Computed values

Q: What does HSE06 give for Li2CoSiO4 in Pmn21?
A: The calculated least direct gap is 5.00 eV.

Q: What does PBEsol give for a substitutional zinc impurity at the copper site (site 2 of 2) in CoNi5Cu4 in P4/mmm (with 12.5% zinc)?
A: The density of states within about 0.4 eV of the Fermi level is 1.173 states/eV per atom, the spin polarisation near the Fermi level is -21.25 %, the net spin moment of the cell is 5.516 μB and the largest spin moment on one atom is 1.704 μB.

Task: estimate the r²SCAN+rVV10 result for Fm-3m NdS(100) on P42/nmc HfO2(001) (remark: this method failed a lab check: work of separation).
Answer: work of separation 0.90 J/m²

Q: What does r2SCAN give for K2SiN2 in Ibam?
A: The calculated band gap is 2.58 eV.

Q: What does r²SCAN+rVV10 with HSE06 band edges give for a Ti2O(01-11)/CuCl(110) Schottky contact (remark: this method failed a lab check: a barrier's change between two metals on one substrate)?
A: The electron barrier is 1.42 eV and the hole barrier is 0.947 eV.

Task: estimate the r²SCAN with HSE06 band edges result for a vacant strontium site in Sr2In2O5 in C2/m (remark: further charges may be stable).
Answer: transition level above valence band (+2/0) 0.38 eV, transition level below conduction band (+2/0) 2.65 eV, transition level above valence band (-1/-2) 1.25 eV and transition level below conduction band (-1/-2) 1.78 eV

Q: What does r2SCAN give for YRh4In3 in R-3m?
A: The electrons per atom (filled shells, Y 4d) is 2.1, the band centre from the Fermi level (filled shells, Y 4d) is -3.21 eV, the electrons per atom (filled shells, Rh 4d) is 8.5, the band centre from the Fermi level (filled shells, Rh 4d) is -2.59 eV, the electrons per atom (filled shells, In 5s) is 1.0 and the band centre from the Fermi level (filled shells, In 5s) is -6.81 eV.

Q: What does r2SCAN give for SrAg2RhF8 in P2/m?
A: The vibrational free energy (50 K) is 43 meV/atom, the vibrational free energy (100 K) is 39 meV/atom, the vibrational free energy (200 K) is 23 meV/atom, the vibrational free energy (298 K) is -2 meV/atom, the vibrational free energy (600 K) is -121 meV/atom and the vibrational free energy (1000 K) is -337 meV/atom.

Task: estimate the r2SCAN result for ZrCuSiP in P4/nmm.
Answer: mean on site force constant (Zr) 203 N/m, mean on site force constant (Cu) 98 N/m, mean on site force constant (Si) 147 N/m and mean on site force constant (P) 165 N/m

Q: What does r²SCAN+rVV10 give for Bi4SnS7 in Cm?
A: The bulk modulus is 44 GPa.

Task: estimate the r2SCAN result for Er3Cu3Sb4 in I-43d (for T = 600 K).
Answer: frequency below which heat is carried in 100 nm grains (50%) 41 cm-1 and frequency below which heat is carried in 100 nm grains (90%) 115 cm-1

Q: What does HSE06 give for KOsOBr4 in C2/m?
A: The calculated least direct gap is 0.38 eV.

Q: What does r²SCAN+rVV10 give for NaCl-type YSb (remark: metallic, and in good metals electrons carry most of the heat)?
A: The electronic thermal conductivity by Wiedemann Franz at 300 K (r2SCAN) is 30 W/(m K), the bulk over shear modulus is 1.60, the longitudinal sound speed is 4.52 km/s, the transverse sound speed is 2.64 km/s, the mean sound speed is 2.93 km/s, the Debye temperature is 282 K and the minimum lattice thermal conductivity is 0.57 W/(m K).

Q: What does HSE06 give for Al 2p3/2 in dehydroxylated pyrophyllite (Al2Si4O11) in P-1?
A: The binding energy from the valence band top is 71.70 eV.

Measurements on GaP (F-43m) find a longitudinal speed of sound of 6.32 km/s (298 K), a transverse speed of sound of 3.75 km/s and a Debye temperature of 446 K (sphalerite).
Task: estimate the RPBE result for zinc blende GaP in F-43m.
Answer: longitudinal speed of sound 5.94 km/s, transverse speed of sound 3.57 km/s and Debye temperature 421 K

Q: What does r2SCAN give for L12 PuPt3?
A: The net magnetic moment is 1.09 μB per atom.

Q: What does r²SCAN+rVV10 give for C14H16N2O6Zn in P21/c?
A: The quadrupole coupling size (Zn) is 9.80 MHz and the highest NQR line (Zn) is 2.93 MHz.

Q: What does r²SCAN+rVV10 give for CH6Br3CaN3 in Pnma?
A: The energy above hull is 24 meV/atom, the cohesive energy is 3.87 eV/atom and the density is 2.36 g/cm³.

Q: What does r²SCAN+U give for Ra2PtPuO6 in Fm-3m?
A: The nearest neighbours (Pt–O) is 2.04 Å, the nearest neighbours (Pu–O) is 2.21 Å and the nearest neighbours (Ra–O) is 3.01 Å.

Task: estimate the r²SCAN+rVV10 result for P63/mmc C(0001) on R-3m PtCoO2(0001).
Answer: work of separation 1.40 J/m², shortest distance across 2.19 Å and contact potential -1.01 eV

Task: estimate the PBEsol result for CaFeMnP2 in I-4m2.
Answer: elastic constant C33 115.7 GPa, elastic constant C44 90.41 GPa, Poisson's ratio (Hill average) 0.176, longitudinal speed of sound in a polycrystal 6.595 km/s, transverse speed of sound in a polycrystal 4.135 km/s and elastic Debye temperature 560.9 K

Q: What does r2SCAN give for Mg2(BO3)F in R-3c?
A: The electrons per atom (filled shells, B 2p) is 1.0, the band centre from the valence band top (filled shells, B 2p) is -3.64 eV, the electrons per atom (filled shells, O 2p) is 5.2, the band centre from the valence band top (filled shells, O 2p) is -2.13 eV, the electrons per atom (filled shells, F 2p) is 5.9 and the band centre from the valence band top (filled shells, F 2p) is -3.00 eV.

Q: What does r²SCAN+rVV10 give for Na2PbAt4 in Cmmm?
A: The electron density of states mass is 0.63 m_e, the effective density of conduction states at 300 K is 1.3e+19 per cm³, the distance to the next conduction band is 0.90 eV, the hole mass is 1.1 m_e, the hole density of states mass is 2.3 m_e and the effective density of valence states at 300 K is 8.8e+19 per cm³.

Task: estimate the r²SCAN+rVV10 result for Na2PaUSe4 in P2/m.
Answer: largest spin moment within a sphere 2.62 μB